First-principles data

tetragonal Hf$_{4}$Ni$_{4}$AlGaSb$_{2}$ [I$\bar{4}$] by PBEsol (remark: doubtful) → electron effective mass m* 0.53 m0